At the PBEsol level, rhombohedral CdMgS2 (space group R3m) shows a lowest zone-centre optic mode frequency (negative when imaginary) of 57.76 cm^-1, a mean coefficient of linear thermal expansion at T = 300 K of 4.365 10⁻⁶/K, a mean Gruneisen parameter ⟨γ⟩ (300 K) of 0.493, a molar heat capacity at constant pressure and 300 K of 90.36 J/(mol K) and a 298.15 K entropy of 123.08 J/(mol K).
At the PBEsol level, rocksalt AgBr (space group Fm-3m) (at 6 GPa) shows a mean coefficient of linear thermal expansion at T = 300 K of 14.45 10⁻⁶/K, a mean Gruneisen parameter ⟨γ⟩ (300 K) of 1.853, a molar heat capacity at constant pressure and 300 K of 50.00 J/(mol K) and a 298.15 K entropy of 94.42 J/(mol K). Experiment gives AgBr (Fm-3m) at ambient pressure a Grüneisen parameter of 2.05 (298 K). Experiment gives AgBr (NaCl type, Fm-3m) at ambient pressure a linear thermal expansion coefficient of 35 10⁻⁶/K and a standard entropy of 25.6 cal/(mol K) (298 K). Experiment gives AgBr (cubic, Fm-3m) at ambient pressure a heat capacity of 52.38 J/(mol K).
According to PBEsol, quasi-harmonic to first order, at constant pressure, with the electrons' part, if any, rhombohedral AlMg2BiO6 (space group R3) has a constant-pressure heat capacity at 300 K calculated with PBEsol of 191 J/(mol K).
According to PET-OMAD-S (machine-learned potential), tetragonal AuPt (space group P4/mmm) has a mean coefficient of linear thermal expansion at T = 300 K of 11.17 10⁻⁶/K, a mean Gruneisen parameter ⟨γ⟩ (300 K) of 2.875, a molar heat capacity at constant pressure and 300 K of 50.02 J/(mol K) and a 298.15 K entropy of 85.58 J/(mol K).